PBEsol+DMFT run on Co2CrGe Heusler alloy, (1 1 0) face, film thickness 8.0 Å finished: largest lasting moment of a d shell in the paramagnet = 3.786 μB, largest instantaneous moment of a d shell = 3.973 μB
PBEsol+DMFT run on Zn3Mn2Zr (P4/mmm), under biaxial strain of -2% in the (001) plane finished: largest lasting moment of a d shell in the paramagnet = 3.325 μB, largest instantaneous moment of a d shell = 3.489 μB
PBEsol+DMFT run on Fe3SiO (Cmcm) finished: largest lasting moment of a d shell in the paramagnet = 2.120 μB, largest instantaneous moment of a d shell = 2.540 μB
PBEsol+DMFT run on GaInCu4Fe2 (P4/mmm), same cell size and shape as Fe2Rh4InGa finished: largest lasting moment of a d shell in the paramagnet = 2.501 μB, largest instantaneous moment of a d shell = 2.682 μB
PBEsol+DMFT run on VLuPO (Pmma), under biaxial strain of -1% in the (100) plane finished: largest lasting moment of a d shell in the paramagnet = 2.818 μB, largest instantaneous moment of a d shell = 2.999 μB
PBEsol+DMFT run on MnCo (Pm-3m), +4.5% uniaxial strain along [001] finished: largest lasting moment of a d shell in the paramagnet = 3.131 μB, largest instantaneous moment of a d shell = 3.390 μB
PBEsol+DMFT run on CoRhMnGe (F-43m) finished: largest lasting moment of a d shell in the paramagnet = 3.683 μB, largest instantaneous moment of a d shell = 3.817 μB
PBEsol+DMFT run on Cu2NiBa (R-3m), zinc dopant on a copper site (Zn(Cu)), 1 out of 16 finished: largest lasting moment of a d shell in the paramagnet = 0.127 μB, largest instantaneous moment of a d shell = 0.942 μB
PBEsol+DMFT run on Co2NiSi3P6 (C2), -2.4% biaxial strain in the (010) plane finished: largest lasting moment of a d shell in the paramagnet = 0.232 μB, largest instantaneous moment of a d shell = 1.404 μB, mass enhancement of the quasiparticles = 1.298
PBEsol+DMFT run on CoZnTe2 (P-4m2) finished: largest lasting moment of a d shell in the paramagnet = 2.821 μB, largest instantaneous moment of a d shell = 2.864 μB
PBEsol+DMFT run on Ti2HfSe6 (C2/m), under biaxial strain of -2.4% in the (001) plane finished: largest lasting moment of a d shell in the paramagnet = 0.060 μB, largest instantaneous moment of a d shell = 1.478 μB, mass enhancement of the quasiparticles = 1.112
PBEsol+DMFT run on GaInNi6 (P4/mmm), neutral gallium-on-indium antisite defect (Ga(In)), calculated in a cell of 32 atoms finished: largest lasting moment of a d shell in the paramagnet = 0.213 μB, largest instantaneous moment of a d shell = 1.024 μB
PBEsol+DMFT run on InCuPd2Sc4 (R-3m), neutral scandium-on-copper antisite defect (Sc(Cu)), calculated in a cell of 32 atoms finished: largest lasting moment of a d shell in the paramagnet = 0.022 μB, largest instantaneous moment of a d shell = 0.776 μB
PBEsol+DMFT run on Ti5In4, (110) film, about 7 Å thick finished: largest lasting moment of a d shell in the paramagnet = 0.478 μB, largest instantaneous moment of a d shell = 1.727 μB, mass enhancement of the quasiparticles = 1.284
PBEsol+DMFT run on Pd6RhCr (P4/mmm) finished: largest lasting moment of a d shell in the paramagnet = 4.150 μB, largest instantaneous moment of a d shell = 4.272 μB
PBEsol+DMFT run on Sr2TiTaO6 (Fm-3m), Sc substituting for Sr, 1 in 8 finished: largest lasting moment of a d shell in the paramagnet = 0.208 μB, largest instantaneous moment of a d shell = 1.291 μB